Within r2SCAN+SOC, holes in La2GaN3 (C2/c) is found to have a Seebeck coefficient (1e+18 cm⁻³ doping, 600 K) of 709 uV/K, a Seebeck coefficient (1e+19 cm⁻³ doping, 600 K) of 511 uV/K, a Seebeck coefficient (1e+20 cm⁻³ doping, 600 K) of 316 uV/K and a Seebeck coefficient (1e+21 cm⁻³ doping, 600 K) of 141 uV/K. Al1 In3 La3 (C2/m, No. 12) was studied in r2SCAN, where its La 5d orbital occupancy per atom equals 2.1, its centroid of the occupied La 5d PDOS (E_F = 0) equals -1.44 eV, its La 4f orbital occupancy per atom equals 0.1, its centroid of the occupied La 4f PDOS (E_F = 0) equals -1.01 eV, its In 5s orbital occupancy per atom equals 1.1 and its centroid of the occupied In 5s PDOS (E_F = 0) equals -5.44 eV. Within r2SCAN, a Rh2 Sc3 Y2(100) slab (C2/m, No. 12) (terminated by half a layer of Sc, with Sc and YRh beneath) is found to have a workfunction of 3.26 eV. Sc1 Se1 Y1 (P4/nmm, No. 129) (biaxial ε_∥ = +0.8%, (001) plane) was studied in OFR2, where its calculated electronic band gap equals 0.00 eV.